Compound  Space group  System  Method  Remark  Result  measured
fcc Ti  -  -  r2SCAN meta-GGA  -  energy above the convex hull 92 meV atom⁻¹; cohesion energy 4.60 eV atom⁻¹; total density of states (TDOS) at EF 1.43 per eV per atom; unenhanced Sommerfeld coefficient γ 3.36 mJ/(mol K²); ρ_calc 4.55 g/cc  Ti (P63/mmc): cohesive energy = 473 kJ/mol (298 K); Ti (hex, P63/mmc): Sommerfeld coefficient = 3.5 mJ/(mol K²); Ti (phase not stated): density = 4.51 g/cm³ (one of several solid forms)
CoPd2PtTe6  R-3  at 1 GPa  PBEsol+DMFT  -  Sommerfeld constant 11.93 mJ/(mol K²)  -
As1 Co2 Te2  P6₃/mmc, hexagonal  -  PBEsol+DMFT  -  Sommerfeld constant 7.085 mJ/(mol K²)  -
Rb₂NaRhH₆ (rubidium sodium rhodium hydride)  P3̄m1, trigonal  -  r2SCAN meta-GGA  -  isochoric molar heat capacity at 50 K 56 J/(mol K); isochoric molar heat capacity at 100 K 84 J/(mol K); isochoric molar heat capacity at 200 K 112 J/(mol K); isochoric molar heat capacity at 298 K 138 J/(mol K); isochoric molar heat capacity at 600 K 192 J/(mol K); isochoric molar heat capacity at 1000 K 222 J/(mol K)  -
amorphous Ta52Ga26Zn22 oxide  -  -  r2SCAN+rVV10  a learned potential made the glass  S_vib(300 K) 2.49 k_B per atom; ZPE 69.5 meV atom⁻¹  -
intermetallic FeRuPt₁₄  Amm2, orthorhombic  -  r2SCAN meta-GGA  -  energy above the convex hull 63 meV atom⁻¹; cohesion energy 5.69 eV atom⁻¹; total density of states (TDOS) at EF 1.31 per eV per atom; unenhanced Sommerfeld coefficient γ 49.4 mJ/(mol K²); ρ_calc 19.84 g/cc; E_form (SOC) -0.030 eV atom⁻¹  -
intermetallic AlHf₂Ti  P4/mmm, tetragonal  -  PBEsol+DMFT  -  Sommerfeld constant 12.648 mJ/(mol K²)  -
MgRhPd6  P4/mmm  -  r2SCAN meta-GGA  -  energy above the convex hull 53 meV atom⁻¹; cohesion energy 4.17 eV atom⁻¹; total density of states (TDOS) at EF 0.92 per eV per atom; unenhanced Sommerfeld coefficient γ 17.36 mJ/(mol K²); ρ_calc 10.63 g/cc  -
intermetallic MoAl₁₂  Im3̄, cubic  -  r2SCAN meta-GGA  -  isochoric molar heat capacity at 50 K 34 J/(mol K); isochoric molar heat capacity at 100 K 140 J/(mol K); isochoric molar heat capacity at 200 K 254 J/(mol K); isochoric molar heat capacity at 298 K 289 J/(mol K); isochoric molar heat capacity at 600 K 315 J/(mol K); isochoric molar heat capacity at 1000 K 321 J/(mol K)  -
intermetallic Mg₅CuAu₆  Immm, orthorhombic  -  r2SCAN meta-GGA  -  energy above the convex hull 12 meV atom⁻¹; cohesion energy 3.26 eV atom⁻¹; total density of states (TDOS) at EF 0.27 per eV per atom; unenhanced Sommerfeld coefficient γ 7.4 mJ/(mol K²); ρ_calc 11.18 g/cc; E_form (SOC) -0.522 eV atom⁻¹  -
As1 C1 Se2 Y4  P2/m, monoclinic  -  r2SCAN meta-GGA  -  energy above the convex hull 37 meV atom⁻¹; cohesion energy 5.67 eV atom⁻¹; total density of states (TDOS) at EF 0.24 per eV per atom; unenhanced Sommerfeld coefficient γ 4.48 mJ/(mol K²); ρ_calc 5.57 g/cc  -
TiTe₂ (titanium telluride)  R3̄m, rhombohedral  -  PBEsol+DMFT  -  Sommerfeld constant 4.026 mJ/(mol K²)  -
intermetallic La₃ZnSn  C2/m, monoclinic  -  r2SCAN meta-GGA  -  energy above the convex hull 89 meV atom⁻¹; cohesion energy 3.80 eV atom⁻¹; total density of states (TDOS) at EF 0.74 per eV per atom; unenhanced Sommerfeld coefficient γ 8.75 mJ/(mol K²); ρ_calc 6.44 g/cc; E_form (SOC) -0.491 eV atom⁻¹  -
TaB (tantalum boride)  I4₁/amd, tetragonal  -  r2SCAN, harmonic, at constant volume  -  harmonic heat capacity CV at 298 K (r2SCAN) 37.4 J/(mol K)  TaB (CrB type, Cmcm): heat capacity = 47.34 J/(mol K)
Li2BaCd2Ge2  R-3m  -  r2SCAN meta-GGA  -  energy above the convex hull 0.0 meV atom⁻¹; cohesion energy 2.63 eV atom⁻¹; total density of states (TDOS) at EF 0.24 per eV per atom; unenhanced Sommerfeld coefficient γ 3.92 mJ/(mol K²); ρ_calc 5.40 g/cc  -
Ba1 K1 P1 S4  Pnma, orthorhombic  -  r2SCAN+rVV10  -  vibrational entropy S_vib at T = 50 K 37.1 J/(mol K); vibrational entropy S_vib at T = 100 K 93.1 J/(mol K); vibrational entropy S_vib at T = 200 K 177.1 J/(mol K); vibrational entropy S_vib at T = 298 K 235.9 J/(mol K); vibrational entropy S_vib at T = 600 K 350.0 J/(mol K); vibrational entropy S_vib at T = 1000 K 436.8 J/(mol K)  -